Computed values

According to r²SCAN+rVV10, CuNiS4 [C2/c, monoclinic] has an elastic constant (C44) of 4.3 GPa, an elastic constant (C55) of 72.2 GPa, an elastic constant (C66) of 14.8 GPa, an elastic constant (C15) of 18.7 GPa, an elastic constant (C25) of 4.5 GPa and an elastic constant (C35) of 10.3 GPa.
According to r2SCAN meta-GGA, Li4Ba3Sn8 [C2/m, monoclinic] has an elastic constant (C44) of 25.7 GPa, an elastic constant (C55) of 20.5 GPa, an elastic constant (C66) of 16.3 GPa, an elastic constant (C15) of 3.6 GPa, an elastic constant (C25) of -0.8 GPa and an elastic constant (C35) of -4.2 GPa.
At the r2SCAN meta-GGA level, β-B2O3 [Cmc21] shows an elastic constant (C11) of 494 GPa, an elastic constant (C12) of 40.5 GPa, an elastic constant (C13) of 48.8 GPa, an elastic constant (C22) of 329 GPa, an elastic constant (C23) of 41.8 GPa and an elastic constant (C33) of 516 GPa.
According to r2SCAN meta-GGA, LaMg4Cu [P-62m, hexagonal] has an elastic constant (C11) of 61.8 GPa, an elastic constant (C12) of 28.9 GPa, an elastic constant (C13) of 43.6 GPa, an elastic constant (C33) of 60.4 GPa and an elastic constant (C44) of 40.0 GPa.
According to r2SCAN meta-GGA, MgTi3Ni4 [R-3m, rhombohedral] has an elastic constant (C11) of 235 GPa, an elastic constant (C12) of 120 GPa, an elastic constant (C13) of 98.7 GPa, an elastic constant (C33) of 198 GPa and an elastic constant (C44) of 58.3 GPa.
At the r2SCAN meta-GGA level, BaMoON2 [C2221] shows an elastic constant (C11) of 170 GPa, an elastic constant (C12) of 76.6 GPa, an elastic constant (C13) of 46.9 GPa, an elastic constant (C22) of 255 GPa, an elastic constant (C23) of 66.1 GPa and an elastic constant (C33) of 258 GPa.
At the r2SCAN meta-GGA level, MgAg3Al2 [P6_3/mmc, hexagonal] shows an elastic constant (C11) of 152 GPa, an elastic constant (C12) of 76.4 GPa, an elastic constant (C13) of 63.6 GPa, an elastic constant (C33) of 80.8 GPa and an elastic constant (C44) of 9.9 GPa.
At the r2SCAN meta-GGA level, La2Rh3Ir2B4 [Fmmm] shows an elastic constant (C44) of 85.9 GPa, an elastic constant (C55) of 102 GPa and an elastic constant (C66) of 85.8 GPa.
At the r2SCAN meta-GGA level, Ag4Au5Ga [P-1, triclinic] shows an elastic constant (C11) of 160 GPa, an elastic constant (C12) of 99.7 GPa, an elastic constant (C13) of 108 GPa, an elastic constant (C22) of 168 GPa, an elastic constant (C23) of 110 GPa and an elastic constant (C33) of 154 GPa.
At the r²SCAN+U+rVV10 level, Cs2CoCl4 [Pnma] shows an elastic constant (C44) of 5.9 GPa, an elastic constant (C55) of 6.7 GPa and an elastic constant (C66) of 7.5 GPa.
According to r2SCAN meta-GGA, YMgPt4Si2 [Amm2, orthorhombic] has an elastic constant (C11) of 348 GPa, an elastic constant (C12) of 130 GPa, an elastic constant (C13) of 87.1 GPa, an elastic constant (C22) of 192 GPa, an elastic constant (C23) of 136 GPa and an elastic constant (C33) of 212 GPa.
According to r2SCAN meta-GGA, HfSi2O6 [C2/c, monoclinic] has an elastic constant (C46) of -7.9 GPa.
According to r2SCAN meta-GGA, Ba6RuAu [R-3, rhombohedral] has an elastic constant (C11) of 22.2 GPa, an elastic constant (C12) of 7.1 GPa, an elastic constant (C13) of 7.0 GPa, an elastic constant (C33) of 28.5 GPa, an elastic constant (C44) of 7.3 GPa and an elastic constant (C14) of -1.9 GPa.
According to r2SCAN meta-GGA, LaYIrGe2 [C2/m, monoclinic] has an elastic constant (C44) of 53.0 GPa, an elastic constant (C55) of 54.9 GPa, an elastic constant (C66) of 35.9 GPa, an elastic constant (C15) of -9.2 GPa, an elastic constant (C25) of -5.1 GPa and an elastic constant (C35) of -20.0 GPa.
According to r²SCAN+rVV10, Ba3Ga2As4 [C2/c, monoclinic] has an elastic constant (C46) of -1.4 GPa.
At the r2SCAN meta-GGA level, Mn2Rh3Sb [P-3m1, trigonal] shows an elastic constant (C11) of 311 GPa, an elastic constant (C12) of 132 GPa, an elastic constant (C13) of 118 GPa, an elastic constant (C33) of 321 GPa, an elastic constant (C44) of 69.4 GPa and an elastic constant (C14) of -27.2 GPa.
According to r2SCAN meta-GGA, SrPd6Ge4 [P-6m2, hexagonal] has an elastic constant (C11) of 192 GPa, an elastic constant (C12) of 111 GPa, an elastic constant (C13) of 114 GPa, an elastic constant (C33) of 161 GPa and an elastic constant (C44) of 47.7 GPa.
According to r2SCAN meta-GGA, SrCaPd2Al4 [Amm2, orthorhombic] has an elastic constant (C11) of 112 GPa, an elastic constant (C12) of 57.0 GPa, an elastic constant (C13) of 30.2 GPa, an elastic constant (C22) of 138 GPa, an elastic constant (C23) of 30.3 GPa and an elastic constant (C33) of 66.9 GPa.
According to r2SCAN meta-GGA, half-Heusler ZrNiGe [F-43m, cubic] has an elastic constant (C11) of 269 GPa, an elastic constant (C12) of 90.0 GPa and an elastic constant (C44) of 87.4 GPa.
At the r2SCAN meta-GGA level, La2PtZnIn [P21/m] shows an elastic constant (C11) of 70.6 GPa, an elastic constant (C12) of 45.9 GPa, an elastic constant (C13) of 44.6 GPa, an elastic constant (C22) of 101 GPa, an elastic constant (C23) of 46.4 GPa and an elastic constant (C33) of 90.4 GPa.
According to r2SCAN meta-GGA, Zr2Fe2Ge2C [C2/m, monoclinic] has an elastic constant (C44) of 135 GPa, an elastic constant (C55) of 79.9 GPa, an elastic constant (C66) of 94.1 GPa, an elastic constant (C15) of 11.0 GPa, an elastic constant (C25) of 1.7 GPa and an elastic constant (C35) of -11.9 GPa.
According to r²SCAN+rVV10, C8H14N2O9Sr [C2/c] has an elastic constant (C44) of 5.3 GPa, an elastic constant (C55) of 3.0 GPa, an elastic constant (C66) of 15.8 GPa, an elastic constant (C15) of 2.6 GPa, an elastic constant (C25) of 3.4 GPa and an elastic constant (C35) of 1.5 GPa.
At the r2SCAN meta-GGA level, TiFeCoGa [F-43m, cubic] shows an elastic constant (C11) of 378 GPa, an elastic constant (C12) of 132 GPa and an elastic constant (C44) of 147 GPa.
According to r2SCAN meta-GGA, BaNd2FeS5 [I4/mcm, tetragonal] has an elastic constant (C11) of 111 GPa, an elastic constant (C12) of 47.8 GPa, an elastic constant (C13) of 41.4 GPa, an elastic constant (C33) of 117 GPa, an elastic constant (C44) of 39.0 GPa and an elastic constant (C66) of 43.0 GPa.
According to r2SCAN meta-GGA, Ir2ZnAl [Fm-3m] has an elastic constant (C11) of 388 GPa, an elastic constant (C12) of 173 GPa and an elastic constant (C44) of 137 GPa.
At the r²SCAN+U level, Ni5Te2O12 [C2, monoclinic] shows an elastic constant (C46) of -6.2 GPa.
According to r2SCAN meta-GGA, Y2AgIn8 [P4/mmm] has an elastic constant (C11) of 94.3 GPa, an elastic constant (C12) of 34.1 GPa, an elastic constant (C13) of 47.4 GPa, an elastic constant (C33) of 92.2 GPa, an elastic constant (C44) of 23.0 GPa and an elastic constant (C66) of 20.2 GPa.
According to r2SCAN meta-GGA, HfZn2Ga5 [C2/m, monoclinic] has an elastic constant (C11) of 150 GPa, an elastic constant (C12) of 35.9 GPa, an elastic constant (C13) of 78.0 GPa, an elastic constant (C22) of 131 GPa, an elastic constant (C23) of 70.6 GPa and an elastic constant (C33) of 118 GPa.
According to r²SCAN+rVV10, SrSe2 [C2/c, monoclinic] has an elastic constant (C46) of 3.2 GPa.
According to r²SCAN+U, Ni3(PO4)2 [P-1, triclinic] has an elastic constant (C24) of -23.2 GPa, an elastic constant (C25) of -0.1 GPa, an elastic constant (C26) of 4.4 GPa, an elastic constant (C34) of 28.9 GPa, an elastic constant (C35) of 21.7 GPa and an elastic constant (C36) of 0.1 GPa.
At the r²SCAN+rVV10 level, Ba8Bi5S [I-4, tetragonal] shows an elastic constant (C16) of -4.2 GPa.
At the r2SCAN meta-GGA level, TiNi2Pd3 [Cmmm] shows an elastic constant (C44) of 102 GPa, an elastic constant (C55) of 106 GPa and an elastic constant (C66) of 108 GPa.